Task: estimate the r2SCAN+rVV10 with HSE06 band edges result for the rhombohedral InSe(0001)/orthorhombic YF3(101) interface.
Answer: barrier height for holes going from InSe to YF3 4.92 eV and barrier height for electrons going from YF3 to InSe -4.27 eV

Task: estimate the r2SCAN+U+rVV10 result for VMoO5 (vanadyl molybdate) in P4/n.
Answer: volumetric mass density 4.25 g/cm³ and energy above the convex hull of competing phases 21 meV per atom

Q: What does r²SCAN give for ZnGaAlO4 in Imma?
A: The net spin moment is 0.00 μB/atom.

Task: estimate the r²SCAN result for MgFe6Ga6 in Immm.
Answer: Bader partial charge averaged over Mg sites 1.63 e, Bader partial charge averaged over Fe sites -0.08 e and Bader partial charge averaged over Ga sites -0.19 e

Task: estimate the r²SCAN result for FeIr5 in Cmmm.
Answer: largest local moment 3.19 Bohr magnetons, μ0M 0.00 T, unsigned degree of spin polarisation at EF 0.00 % and FM stabilisation energy against the most favourable competing order -102 meV per magnetic atom

Q: What does r²SCAN give for SrAlSi in P63/mmc?
A: The Sr 4d projected DOS at the Fermi level (states/eV per Sr atom) is 0.63, the Al 3p projected DOS at the Fermi level (states/eV per Al atom) is 0.28 and the Si 3p projected DOS at the Fermi level (states/eV per Si atom) is 0.17.

Task: estimate the MACE-MPA-0 (machine-learned potential) result for Cu2GaAlS2Se2 in C2 (remark: without LO-TO splitting).
Answer: ω_max(Γ) 383 cm⁻¹

Q: What does M06 give for Ag3HfCl7 in Cm?
A: The calculated bandgap energy is 4.68 eV.

Task: estimate the r2SCAN+rVV10 result for Sc(0001) on TaN(001) (rock salt structure).
Answer: vertical distance across the interface 1.81 Å

Task: estimate the MVS result for CoNiZnSn in I-4m2 (constrained to the CoNiZnGe lattice).
Answer: N(E) within ~0.2 eV of EF 0.520 states/eV per atom, ⟨vF⟩ 4.819 10⁵ m/s and maximum spin magnetic moment on a single atom 0.000 Bohr magnetons

Q: What does r²SCAN give for YAu4ZnAl2 in R-3m?
A: The interband contribution to ε2 at 0.5 eV is 86, the interband contribution to ε2 at 0.75 eV is 63, the interband contribution to ε2 at 1 eV is 45, the interband contribution to ε2 at 1.25 eV is 34, the interband contribution to ε2 at 1.5 eV is 21 and the interband contribution to ε2 at 2 eV is 14.

Q: What does r²SCAN give for Zr4CoCuAs2 in Pm?
A: The B0 is 141 GPa.

Task: estimate the r²SCAN result for the (111) surface of CsCl-type LaZn in Pm-3m (ending in La over Zn).
Answer: electron work function 2.39 eV

Q: What does r2SCAN+rVV10 with HSE06 band edges give for Cr(110) on top of CaMoO4(001)?
A: The electron barrier height is 0.58 eV.

Task: estimate the r²SCAN result for a Ti2Ga3/ZnO(0001) stack.
Answer: specific interface energy γi -1.65 J m⁻²

Task: estimate the r²SCAN result for CaVO2 in R-3m (remark: not the ground state).
Answer: mean atomic volume 11.6 Å^3/atom

Q: What does r2SCAN+rVV10 give for CsNa2Cl3 in Immm?
A: The hole mass along the b-axis is 1.4 m₀, the hole effective mass along a is 3.4 m₀ and the m*h,∥c is 3.9 m₀.

Task: estimate the HSE06 result for F_{O}-V_{Hf} in HfZrO4 (HZO) in Pc (atomically ordered alloy) (remark: F_O–v_Hf can rearrange into a lower defect; shallow levels aren't counted).
Answer: lowest stable q -3 e

Q: What does r²SCAN give for Ba4YSn3O12 in Im-3m?
A: The real part of the relative permittivity at 633 nm is 3.3 and the imaginary permittivity ε″ at 633 nm is 0.13.

Task: estimate the r2SCAN and r2SCAN+rVV10 result for In2Se3 in Cc.
Answer: refractive index nb (E ∥ b) 2.625, refractive index with the optical electric field at polar angle 73° from the z-axis and azimuthal angle 0° from the x-axis 2.626 and refractive index with the optical electric field at polar angle 17° from the z-axis and azimuthal angle 180° from the x-axis 2.691

Q: What does r²SCAN give for Mg4In3Sn2 in P-1?
A: The lightness (L*) is 93, the a* value is -1, the b* is -1 and the C*ab is 1.

Q: What does r2SCAN shifted to the HSE06 gap give for Y2Hf2O5Se2 in I4/mmm?
A: The ordinary refractive index at 589 nm is 2.38 and the RI at 589 nm (along c) is 2.37.

Task: estimate the SCAN result for LaPtCu4 in P-6m2 (on the lattice of SrPtCu4).
Answer: N(E) within ~0.2 eV of EF 0.459 states/eV per atom

Q: What does r²SCAN give for BaBiNbO6 in P-31c?
A: The ion-clamped dielectric constant is 4.35, the phonon contribution to the static permittivity is 14.0, the optical index n is 2.09, the birefringence δ is 0.446, the reflectivity below the band gap is 0.124 and the electronic polarizability αe is 18.8 Å³ per formula unit.

Q: What does r²SCAN give for half-Heusler ScAuSn in F-43m?
A: The F_vib(50 K) is 27 meV per atom, the F_vib(100 K) is 22 meV per atom, the F_vib(200 K) is 0.0 meV per atom, the F_vib(298 K) is -33 meV per atom, the F_vib(600 K) is -177 meV per atom and the F_vib(1000 K) is -428 meV per atom.

Q: What does PBEsol+SOC give for chi-WCo3 (-1% (0001) biaxial strain)?
A: The net spin moment is 0.20 μB/atom.

Q: What does r2SCAN0 give for thenardite (sodium sulfate) in Fddd?
A: The calculated bandgap energy is 8.37 eV.

Q: What does r2SCANh give for LaLuK2F8 in P4/mmm?
A: The calculated lowest direct band-gap energy E_dir is 8.198 eV.

Task: estimate the r²SCAN result for Mn2Fe in Cmcm.
Answer: Mn 3d projected DOS at the Fermi level (states/eV per Mn atom) 0.34 and Fe 3d projected DOS at the Fermi level (states/eV per Fe atom) 0.37

Q: What does r2SCAN+U+rVV10 give for KTlCoCl4 in P21/m?
A: The antiferromagnetic transition temperature is 1.1 K, the molecular-field ordering temperature is 3.6 K and the ΘCW is -4.8 K.

Task: estimate the r²SCAN result for HfNbInC in P-3m1.
Answer: DOS at EF with SOC 0.25 per eV per atom

Task: estimate the r2SCAN+rVV10 shifted to the HSE06 gap result for C6H10Cl6O2 in P21/c.
Answer: energy at which direct absorption first reaches 1 per micrometre 5.46 eV, calculated onset energy in excess of the band gap Eg 0.17 eV, energy at which direct absorption first reaches 10 per micrometre 7.33 eV, direct optical absorption coefficient α at λ = 589 nm 0.00 per μm and limiting efficiency of a 0.5-micrometre-thick solar cell based on the direct absorption spectrum 0.0 %